Simulation summary

formula	space group	theory	result
V2OF7	No. 8	r2SCAN+U+rVV10	volume of the conventional unit cell 282.2 Å³; number of formula units Z 2
Sr2SnAgN	No. 123	HSE03	volume of the conventional unit cell 124.4 Å³; number of formula units Z 1
fluorite-type FeSi2	-	HISS	volume of the conventional unit cell (12 atoms) 148.0 Å³; volume per atom 12.33 Å³
IrZn2Ge	No. 194	r²SCAN	volume of the conventional unit cell 123.3 Å³; number of formula units Z 2; volume per atom 15.42 Å³
MgCd2ZnO4	R3m	r²SCAN	volume of the conventional unit cell (hexagonal axes) 334.5 Å³; number of formula units Z 3
Sr5SSe4	I4/mmm	r²SCAN	volume of the conventional unit cell (20 atoms) 604.4 Å³
Sc3RhGaAl2SnGe	Imm2	r²SCAN	volume of the conventional unit cell (Z = 4) 659.6 Å³
TaTe3	No. 11	rVV10	volume of the conventional unit cell (Z = 4) 459.6 Å³
Mg6Ni2Sn	No. 71	r²SCAN	volume of the conventional unit cell 687.6 Å³; number of atoms in the cell 36
MoF5	C2/m	r²SCAN	volume of the conventional unit cell (Z = 8) 700.8 Å³
Ti4NbN5	No. 166	r²SCAN	volume of the conventional unit cell (hexagonal axes, 30 atoms) 293.1 Å³
Gd6TaO12	R-3	GGA-PBEsol	volume of the conventional unit cell (hexagonal axes) 785.4 Å³; number of formula units Z 3
HfZr4Au	No. 123	GGA-PBEsol	volume of the conventional unit cell 126.8 Å³; number of atoms in the cell 6
B4Se4Cl3F	No. 38	HSE06+D3	volume of the conventional unit cell 611.4 Å³; number of formula units Z 2
BaBe2N2	No. 140	HSE	volume of the conventional unit cell 266.2 Å³; number of formula units Z 4
Mn2AuC	No. 12	PET-OMat-S (machine-learned potential)	volume of the conventional unit cell 96.34 Å³; number of formula units Z 2
CuSi	No. 71	MS-PBEl	volume of the conventional unit cell (8 atoms) 110.1 Å³
NiF3	No. 148	r2SCANh	volume of the conventional unit cell (hexagonal axes) 255.4 Å³; number of atoms in the cell 24; volume per atom 10.64 Å³
Fe2Pd2Ni3	No. 12	GGA-PBEsol	volume of the conventional unit cell 167.8 Å³; number of atoms in the cell 14
HfTa3Si8	Amm2	optB88-vdW	volume of the conventional unit cell (24 atoms) 378.2 Å³
Ni2Ga	No. 194	MACE-MPA-0 (machine-learned potential)	volume of the conventional unit cell (6 atoms) 71.32 Å³; volume per atom 11.89 Å³
Al2PSb	No. 26	PET-OMat-S (machine-learned potential)	volume of the conventional unit cell 200.9 Å³; number of formula units Z 2
TiMoN2	C2/m	r²SCAN	volume of the conventional unit cell (32 atoms) 313.6 Å³; volume per atom 9.799 Å³
BaSr5S2Se4	No. 8	GGA-PBEsol	volume of the conventional unit cell 708.8 Å³; number of atoms in the cell 24